Q: What does r²SCAN give for YKSTe [R3m]?
A: The cell volume V (hexagonal axes, 12 atoms) is 370.3 Å³ and the volume per atom is 30.86 Å³.

Task: estimate the PBE+D4 result for anti-Ruddlesden-Popper Ca4Sb2O [I4/mmm].
Answer: cell volume V (14 atoms) 356.5 Å³

Q: What does PET-MAD-S 1.6 (machine-learned potential) give for Pb2TeS [R-3m]?
A: The cell volume V (hexagonal axes) is 369.3 Å³ and the number of atoms in the cell is 12.

Task: estimate the PBE result for β-brass (ZnCu) [Pm-3m].
Answer: cell volume V (Z = 1) 26.15 Å³

Task: estimate the r2SCAN+U result for Ni2Sc2O5 [P-1].
Answer: cell volume V (54 atoms) 580.5 Å³ and volume per atom 10.75 Å³

Task: estimate the r²SCAN result for VMnB2 [P21/m].
Answer: cell volume V (Z = 2) 70.24 Å³

Q: What does HSEsol give for CdZn15Ge15Sb32Po [P-4]?
A: The cell volume V is 1823 Å³ and the number of formula units Z is 1.

Q: What does r²SCAN give for VMo3O8 [P1]?
A: The cell volume V is 129.5 Å³ and the number of formula units Z is 1.

Q: What does r²SCAN give for Ta2S5 [C2/m]?
A: The cell volume V is 419.7 Å³ and the number of atoms in the cell is 14.

Q: What does r2SCAN+rVV10 give for URu3C [Pm-3m]?
A: The cell volume V is 70.80 Å³ and the number of formula units Z is 1.

Task: estimate the r2SCAN+D4 result for magnesium aluminate [Imma].
Answer: cell volume V (28 atoms) 257.8 Å³ and volume per atom 9.207 Å³

Q: What does PBE+D3(BJ) give for sodium tetrabromoaluminate [Cmmm]?
A: The cell volume V is 327.7 Å³ and the number of formula units Z is 2.

Task: estimate the r²SCAN result for K2TeI4 [P4/mmm].
Answer: cell volume V (Z = 1) 320.8 Å³ and volume per atom 45.83 Å³

Q: What does r²SCAN give for Y5HfN6 [C2/m]?
A: The cell volume V is 335.8 Å³ and the number of formula units Z is 2.

Q: What does r²SCAN give for Cu2GeO4 [C2/m]?
A: The cell volume V is 149.0 Å³ and the number of atoms in the cell is 14.

Q: What does rigid-ion Morse (force field) give for Zr3SiO8 [P2/m]?
A: The cell volume V is 139.9 Å³ and the number of formula units Z is 1.